With PET-OMat-S (machine-learned potential), we obtain for Mn substituting for Pt in PtN2 [Pa-3] (1 in 16) a ΔE_sub of -1.04 eV.
With HSE06, we obtain for Ca3Sc2Ge3O12 [Ia-3d] a high-frequency dielectric constant of 3.35, a refractive index of 1.83, a birefringence of 0.000, a normal-incidence reflectivity from ε∞ of 0.086 and a high-frequency polarizability α∞ of 25.7 Å³ per formula unit.
With r2SCAN+rVV10, we obtain for the (33-1) HgCd2Te3 surface [Cc] (outermost layer HgCd2Te3, subsurface HgCd2Te3) a mean surface excess energy per unit area of 0.33 J m⁻² and a tensile surface stress averaged over both faces and all in-plane directions of 0.3 N/m.
With HSE06, we obtain for ZrVCu2Ga4 [P4mm] (-3% uniaxial strain along [100]) a calculated bandgap energy of 0.00 eV.
With r2SCAN, we obtain for CsOH [Pnma] a high-frequency dielectric constant of 2.77, an ε_ionic of 8.82, a refractive index of 1.66, a birefringence of 0.010, a normal-incidence reflectivity from ε∞ of 0.062 and a high-frequency polarizability α∞ of 4.93 Å³ per formula unit.
With r2SCAN + SOC, we obtain for electrons in MoSeS [P-3m1] (remark: The undoped crystal's own electrons and holes change the coefficient by 10 μV/K or more up to 10¹⁹ per cm³ at 900 K, and the second set's often at heavier doping and lower temperature too. Those values hang on the gap, and on giving electrons and holes the same relaxation time. r2SCAN usually makes a gap too narrow. HSE06 gives these bands a gap of 1.26 eV) a Seebeck coefficient α for a doping density of 1e+18/cm³ at 600 K of -703 μV K⁻¹, a Seebeck coefficient α for a doping density of 1e+19/cm³ at 600 K of -507 μV K⁻¹, a Seebeck coefficient α for a doping density of 1e+20/cm³ at 600 K of -313 μV K⁻¹ and a Seebeck coefficient α for a doping density of 1e+21/cm³ at 600 K of -142 μV K⁻¹.
Calculations on Au5Sn2Ge2 [C2/m] with r2SCAN yield a R at λ = 450 nm of 64 %, a R at λ = 550 nm of 64 %, a R at λ = 633 nm of 65 % and a R at λ = 650 nm of 65 %.
Calculations on RbBiCuBr6 [P1] with r2SCAN+U+rVV10 yield a per-atom electron population of the occupied Rb(4p) states of 6.0, a normalized first moment of the occupied Rb 4p projected density of states about the VBM of -9.44 eV, a per-atom electron population of the occupied Bi(6s) states of 2.0, a normalized first moment of the occupied Bi 6s projected density of states about the VBM of -9.32 eV, a per-atom electron population of the occupied Bi(6p) states of 2.0 and a per-atom electron population of the occupied Cu(3d) states of 9.5.
With r2SCAN, we obtain for scheelite-type LuVO4 a unit-cell parameter a of 4.970 angstrom, a lattice parameter c of 10.99 angstrom, a theoretical density of 7.093 g/cm^3, a mean NN distance of 1.820 angstrom, a distance from vanadium to the closest atom in its first coordination shell of 1.724 angstrom and a maximum first-shell V–neighbour separation r_max of 1.724 angstrom. As measured, LuVO4 (zircon type, I41/amd) has a density of 6.23 g/cm³.
With r2SCAN, we obtain for Ba2SrSeO6 [Fm-3m] a mean Bader effective charge QB of Ba of 1.59 e, a mean Bader effective charge QB of Sr of 1.58 e, a mean Bader effective charge QB of Se of 2.90 e and a mean Bader effective charge QB of O of -1.28 e.
With r2SCAN, we obtain for V5Cr4Co [P4/mmm] a shear modulus of elasticity of 69.2 GPa, a Young's modulus E of 180 GPa, a Poisson's ratio of 0.30, a theoretical density of 6.94 g/cm^3, a bulk modulus of elasticity of 152 GPa and an elastic anisotropy (universal index) of 0.71.
With r2SCAN, we obtain for TiPtAu [P4/nmm] a Drude plasma energy ħΩ_p of 3.91 eV, a r.m.s. Fermi speed of 4.78 ×10⁵ m/s, a λ × ρ0 of 16.4 ×10⁻¹⁶ Ω m², a plasma frequency along the direction where it is lowest of 2.98 eV, a Drude plasma energy (maximum over directions) of 4.30 eV and a figure of merit ρλ along the optimal transport axis of 14.1 ×10⁻¹⁶ Ω m².
With r2SCAN, we obtain for La4W3N10 [I4/mmm] a volume-specific absorption cross-section σ_abs/V of a small sphere in H₂O (400–700 nm) of 8.6 μm²/μm³ and a volume-specific absorption cross-section σ_abs/V of a small sphere in H₂O (700–1350 nm) of 4.8 μm²/μm³.
Calculations on a Sn-on-Cu antisite (Sn_Cu) in stannite Cu2CdSnSe4 with r2SCAN with HSE06 band edges (remark: further charges may be stable) yield a (+3/+2) defect level above the top of the valence band of 0.17 eV, a (+3/+2) defect level below the bottom of the conduction band of 0.44 eV, a (+2/+1) defect level above the top of the valence band of 0.34 eV, a (+2/+1) defect level below the bottom of the conduction band of 0.27 eV, a (+1/0) defect level above the top of the valence band of 0.60 eV and a (+1/0) defect level below the bottom of the conduction band of 0.00 eV.
Calculations on In2S3 [Cmc21] with r2SCAN and r2SCAN+rVV10 (remark: signs depend on the cell's orientation) yield an ionic contribution to the Pockels coefficient r23 of 1.69 pm/V, an ionic contribution to the Pockels coefficient r33 of -0.77 pm/V, an ionic contribution to the Pockels coefficient r42 of 0.14 pm/V, an ionic contribution to the Pockels coefficient r51 of -0.82 pm/V and an ionic contribution to the Pockels coefficient r13 of -0.18 pm/V.
With r2SCAN, we obtain for TiMo [Imma] a bulk modulus K of 172 GPa.